DFT results

InCu<sub>2</sub>Sb (space group P4/mmm) was studied in r2SCAN, where its cell volume (4 atoms) equals 78.37 Å³.
MgCuO2 (space group P3m1) was studied in CHGNet 0.3.0 (machine-learned potential), where its cell volume (Z = 2) equals 94.93 Å³.
Within r2SCAN, Ag<sub>2</sub>Co<sub>2</sub>TeO<sub>6</sub> (space group C2/m) is found to have a conventional cell volume (Z = 2) of 304.6 Å³.
Within BEEF-vdW, FeMoSe<sub>4</sub> (space group P2/c) is found to have a unit-cell volume (12 atoms) of 228.9 Å³.
Within LDA, GeSb<sub>2</sub>SeTe<sub>3</sub> (space group R3m) is found to have a cell volume (hexagonal axes, 21 atoms) of 603.2 Å³.
AgH3NBr (space group P21/m) was studied in r²SCAN+D3(BJ)-ATM, where its cell volume (Z = 2) equals 163.0 Å³.
Within r2SCAN, LaZn2 (space group Imma) is found to have a cell volume of 265.2 Å³, a number of atoms in the cell of 12 and a volume per atom of 22.10 Å³.
Within r2SCAN, Pt5Cu3 (space group R-3m) is found to have a unit cell volume (hexagonal axes) of 338.6 Å³, a number of atoms in the cell of 24 and a volume per atom of 14.11 Å³.